Calculated properties

TlMoH$_{2}$Cl$_{8}$ (space group P-1)
functional: r2SCAN+U+rVV10
hole mass (at 3° from c): 1.9 m_e
hole mass (at 22° from a): 2.6 m_e
hole mass (at 21° from the normal to the ac plane): 7.5 m_e

Ca$_{2}$(CN$_{2}$)I$_{2}$ (space group C2/m)
functional: r2SCAN+rVV10
hole mass (along b): 0.35 m_e
hole mass (at 14° from c): 5.6 m_e
hole mass (at 14° from the normal to the bc plane): 14 m_e

Ca$_{2}$SeCl$_{2}$ (space group R-3m)
functional: r2SCAN+rVV10
hole mass (in the ab plane): 1.0 m_e

K$_{2}$NaVI$_{6}$ (space group R-3)
functional: r2SCAN+U+rVV10
hole mass (in the ab plane): 2.8 m_e
hole mass (along c): 0.53 m_e

Sr$_{3}$Al$_{2}$N$_{4}$ (space group Pnna)
functional: r²SCAN
hole mass (along c): 2.3 m_e
hole mass (along a): 4.9 m_e
hole mass (along b): 7.9 m_e

CsRb$_{3}$Au$_{6}$S$_{5}$ (space group P31m)
functional: r2SCAN+rVV10
hole mass (in the ab plane): 4.5 m_e
hole mass (along c): 8.9 m_e

K$_{2}$Ba$_{3}$Cu$_{2}$Sb$_{2}$S$_{10}$ (space group C2/m)
functional: r2SCAN+rVV10
hole mass (along b): 1.4 m_e
hole mass (at 10° from [10−1]): 3.6 m_e
hole mass (at 22° from [101]): 8.2 m_e

Ag$_{2}$Sb$_{2}$S$_{5}$ (space group P-1)
functional: r²SCAN
hole mass (at 12° from [111]): 0.32 m_e
hole mass (at 9° from [1−11]): 1.0 m_e
hole mass (at 13° from a): 1.9 m_e

AgCdCl$_{3}$ (space group C2/m)
functional: r2SCAN+rVV10
hole mass (along b): 3.8 m_e
hole mass (at 7° from the normal to the ab plane): 9.7 m_e

RaAl$_{2}$O(BO$_{3}$)$_{2}$ (space group R32)
functional: r²SCAN
hole mass (in the ab plane): 1.6 m_e

C$_{7}$H$_{8}$BBrO$_{3}$ (space group P-1)
functional: r2SCAN+rVV10
hole mass (at 10° from [01−1]): 3.1 m_e
hole mass (at 16° from [1−1−1]): 6.9 m_e

C$_{15}$H$_{20}$O$_{4}$S (space group P-1)
functional: r2SCAN+rVV10
hole mass (at 10° from a): 8.5 m_e

CoCrWO$_{6}$ (space group P4$_{2}$nm)
functional: r2SCAN+U
hole mass (in the ab plane): 3.4 m_e
hole mass (along c): 38 m_e

CsAuPuS$_{3}$ (space group Cmcm)
functional: r2SCAN+rVV10
hole mass (along c): 0.72 m_e
hole mass (along a): 3.0 m_e

C$_{9}$H$_{10}$N$_{4}$O$_{3}$ (space group P-1)
functional: r2SCAN+rVV10
hole mass (at 16° from a): 5.8 m_e
hole mass (at 12° from the normal to the ab plane): 12 m_e
hole mass (at 13° from b): 21 m_e

Tl2CeScSe4 (space group P2/m)
functional: r2SCAN+rVV10
hole mass (along b): 20 m_e

BaUPO$_{2}$ (space group Cmcm)
functional: r²SCAN
hole mass (along c): 8.1 m_e

C$_{13}$H$_{14}$N$_{2}$O$_{2}$ (space group P-1)
functional: r2SCAN+rVV10
hole mass (at 18° from [10−1]): 4.5 m_e
hole mass (at 15° from [110]): 6.5 m_e
hole mass (at 28° from [1−11]): 11 m_e

paraelectric LiNbO$_{3}$
functional: r²SCAN
hole mass (in the ab plane): 2.8 m_e
hole mass (along c): 2.7 m_e

C$_{12}$H$_{32}$S$_{2}$Si$_{4}$ (space group P-1)
functional: r2SCAN+rVV10
hole mass (along b): 1.6 m_e

Rb$_{2}$SrCdP$_{2}$ (space group Pmc2$_{1}$)
functional: r2SCAN+rVV10
hole mass (along c): 0.78 m_e
hole mass (along a): 1.0 m_e
hole mass (along b): 37 m_e

ReRaO4 (space group I4_1/a)
functional: r²SCAN
hole mass (in the ab plane): 14 m_e

LiPuBr$_{3}$ (space group P2$_{1}$/m)
functional: r2SCAN+rVV10
hole mass (along b): 1.5 m_e
hole mass (at 3° from c): 5.6 m_e
hole mass (at 3° from the normal to the bc plane): 23 m_e

CaNiSnO(PO$_{4}$)$_{2}$ (space group Pnma)
functional: r2SCAN+U
hole mass (along b): 3.3 m_e
hole mass (along a): 17 m_e